Computed values

cubic Zr in No. 225
functional: CHGNet 0.3.0 (machine-learned potential)
cell volume: 93.67 Å³
number of atoms in the cell: 4

Mg2FeCo5As2 in P4/mbm
functional: r2SCAN meta-GGA
cell volume: 266.6 Å³
number of atoms in the cell: 20

K4Sm3NpS8 in R-3m
functional: r2SCAN+rVV10
cell volume (hexagonal axes, 48 atoms): 1283 Å³

tetragonal InAlB2N4 in No. 121
functional: HSE06 hybrid DFT
cell volume: 142.8 Å³
number of formula units Z: 2